Computed values

Pb₃OF₄ in No. 44 was studied in DFT-r2SCAN, where its cell volume per atom equals 19.1 Å3/atom. LaNbO₄ (lanthanum orthoniobate) in No. 88 was studied in DFT-r2SCAN (remark: with a line 86% as strong at 324 cm⁻¹), where its frequency of the most intense Raman mode in the 120–400 cm⁻¹ range equals 305 cm^-1. rocksalt lutetium monosulfide in No. 225 (+0.75% biaxial strain parallel to (001)) was studied in DFT-PBEsol, where its density of states within about 0.2 eV of the Fermi energy equals 0.412 states/eV per atom, its Fermi-surface average of vF equals 9.386 10⁵ m/s, its orientationally averaged unscreened plasma frequency equals 7.323 eV, its Drude plasma frequency for light polarized in the basal plane equals 7.295 eV, its Drude plasma energy ħω_p along the c axis equals 7.380 eV and its direction-averaged ρλ equals 9.283 10⁻¹⁶ Ω m². ordered Mg₀.₅Zn₀.₅O in No. 123 was studied in DFT-PBEsol, where its mean κ_lat (T = 300 K) equals 16.81 W m-1 K-1, its phonon thermal conductivity perpendicular to the c-axis at room temperature equals 17.04 W m-1 K-1, its lattice thermal conductivity parallel to c (300 K) equals 16.36 W m-1 K-1 and its Tr(κL)/3 at room temperature with zero isotopic mass variance equals 17.23 W m-1 K-1. Within DFT-r2SCAN, Ga₂GeO₅ in No. 15 is found to have a wave-like tunneling fraction of the lattice thermal conductivity at room temperature from the Boltzmann transport equation with r2SCAN of 8 %, a κL,max/κL,min (r2SCAN, 300 K) of 1.2, a r2SCAN phonon thermal conductivity κph in the direction of poorest heat conduction at room temperature of 6.69 W m-1 K-1, an average frequency-normalised phonon broadening at room temperature at the r2SCAN level of 1.9 %, a maximum directional lattice thermal conductivity at room temperature from the Boltzmann transport equation with r2SCAN of 7.87 W m-1 K-1 and a mean free path above which phonons carry half of the heat at room temperature (Boltzmann transport, r²SCAN) of 32.1 nm. SrMg₂Al₂N₄ in No. 8 was studied in DFT-r2SCAN, where its density ρ equals 3.69 g cm⁻³ and its atomization energy per atom equals 4.76 eV/atom. Within r2SCAN+U, Li2MnSnO4 in P2/c is found to have a maximum atomic magnetic moment μ_max of 4.19 μ_B, a volume magnetization μ0M of 0.00 T and a lowest energy among non-FM spin configurations, referenced to FM of -5 meV per magnetic atom. CaZrB2O6 in C2/m was studied in DFT-HSE06, where its computed minimum direct band gap equals 5.76 eV. SrRh₃Si₂ in No. 191 was studied in DFT-r2SCAN, where its density ρ equals 7.51 g cm⁻³, its atomization energy per atom equals 5.51 eV/atom and its electronic density of states at the Fermi level N(EF) equals 0.29 per eV per atom. Pt2NiAg2Cu7 in Pmm2 (+2% biaxial strain in the (001) plane, other dimensions held) was studied in DFT (LDA), where its mean NN distance equals 2.582 angstrom, its shortest Pt–X distance (X in the first shell) equals 2.567 angstrom and its longest Pt bond length in the first coordination shell equals 2.735 angstrom. NaSnSi in No. 129 was studied in DFT (LDA), where its cell volume per atom equals 25.4 Å3/atom. Within DFT-HSE06, MgClF (magnesium chloride fluoride) in No. 129 is found to have a computed minimum direct band gap of 6.40 eV.